With r²SCAN, we obtain for tetragonal AuMg6Pd (I4/mmm) an average Bader volume per Mg atom of 13.1 Å³, an average Bader volume per Pd atom of 37.2 Å³ and an average Bader volume per Au atom of 38.2 Å³.
Calculations on tetragonal CdS (cadmium sulfide) (P4_2/mnm) with r²SCAN+rVV10 yield an average Bader volume per Cd atom of 21.2 Å³ and an average Bader volume per S atom of 31.4 Å³.